DFT results

r²SCAN gives ScYZn$_2$ (space group P4/mmm) (remark: metallic, and in good metals electrons carry most of the heat) a Wiedemann–Franz electronic thermal conductivity at 300 K of 20 W/m-K, a bulk-to-shear modulus ratio of 1.68, a longitudinal sound velocity v$_L$ of 4.96 km/s, a speed of sound (transverse waves) of 2.86 km/s, an average acoustic velocity of 3.17 km/s, a characteristic Debye temperature Θ of 345 K and a minimum phonon thermal conductivity of 0.79 W/m-K.
r²SCAN predicts that RbTaF6 (space group Fm-3m) (+1% uniaxial strain along [001]) has a lowest zone-centre optic mode frequency (negative when imaginary) of 14.85 cm-1, a one-third of the trace of the high-frequency dielectric tensor of 1.650, a n$_∞$ (orientational average) of 1.284 and a birefringence n$_∥$ − n$_⊥$ relative to the optic axis of -0.001.
r²SCAN+D3(BJ) gives 1T-tantalum diselenide (space group P$\bar{3}$m1) (+1% uniaxial strain along [1-100]) a lowest zone-centre optic mode frequency (negative when imaginary) of 152.5 cm-1.
HSE06 predicts that the La–vacancy pair moving on the Ge sublattice in germania (GeO$_2$) (space group P4$_2$/mnm) (rutile, net charge -5) has a ΔE$_m$ ([0 0 1] direction) of 2.70 eV and an energy of the highest-lying transition state in which the impurity atom moves of 1.24 eV.
r²SCAN gives Zr4Cr2Ge5 (space group Ibam) a shortest Cr–Ge distance of 2.57 Å, a shortest Zr–Ge distance of 2.66 Å and a shortest Ge–Ge bond length of 2.70 Å.
HSE06 with spin–orbit coupling gives ordered Ba$_{0.8}$Sr$_{0.2}$Te (space group R$\bar{3}$m) an equilibrium electron-hole pair density of the undoped crystal at 900 K of 2.8e+14 cm^-3.
PBEsol+DMFT at 600 K with a fixed double counting gives L12 Fe3Al (space group Pm-3m) a smaller of the magnetic-ion shares of the valence and conduction band edge states in DMFT, taken as 0 when no gap exists or a wide band sets it of 0.00 % and a DMFT lasting moment m averaged over the Fe sites of 1.65 μ_B.
r²SCAN+rVV10 predicts that a cubic ScPd$_3$(100)/tetragonal Cu$_2$CdSnS$_4$(001) junction has a d$_{min}$ (film–substrate) of 2.45 Å and an interface dipole barrier of -0.66 eV.
r²SCAN+rVV10 predicts that ordered Sn$_{0.5}$Ge$_{0.5}$Te (space group R3m) (at 300 K) has a cubic force at classical thermal amplitudes (% of harmonic) of 22, a Γ$_{4ph}$ as a percentage of Γ$_{total}$ for heat-carrying phonons of 15 and a percent of lattice heat conduction due to interband phonon tunneling of 2.
r²SCAN+rVV10 predicts that K2TlBiCl6 (space group R3) has an energy above the hull (EAH) of 52 meV/atom, an atomization energy per atom of 3.12 eV per atom, a density of 3.52 g/cm3 and a formation energy with SOC of -1.597 eV per atom.
r²SCAN+rVV10 predicts that a cubic LaSe(100)/cubic AlAs(110) junction has a d$_{min}$ (film–substrate) of 2.93 Å and an interface dipole barrier of -2.25 eV.
r²SCAN+rVV10 predicts that the PtTe/ML PdSe$_2$ junction has an energy per unit area to separate the interface into unrelaxed slabs of 0.333 J/m^2, an interlayer spacing at the contact of 3.142 Å, a work function Φ of the contact of 4.769 eV and a vacuum level shift on adding the 2D layer of 0.133 eV.
r²SCAN+U predicts that nickel orthosilicate (Ni$_2$SiO$_4$) (space group Fd$\bar{3}$m) has a F$_{vib}$(50 K) of 82 meV/atom, a F$_{vib}$(100 K) of 81 meV/atom, a F$_{vib}$(200 K) of 76 meV/atom, a F$_{vib}$(298 K) of 64 meV/atom, a F$_{vib}$(600 K) of -5 meV/atom and a F$_{vib}$(1000 K) of -149 meV/atom.
GGA-PBEsol gives AgGe$_2$Pt$_7$ (space group Cm) a lowest zone-centre optic mode frequency (negative when imaginary) of 45.21 cm-1.
SevenNet-0 (machine-learned potential) predicts that neutral C at an interstitial site in Ca$_2$Ga$_4$SnZn$_3$ (space group P$\bar{4}$m2) (30-atom cell, from the pure elements) has an E$_{form}$ of 2.37 eV.
r²SCAN gives Na$_4$Se$_4$Sn (space group P$\bar{4}$2$_1$c) a powder d$_{eff}$ of 9.50 pm/V, a maximum second-order NLO coefficient d for co-polarized fundamental and SH waves of 13.0 pm/V and a Miller's delta of 0.232 pm/V.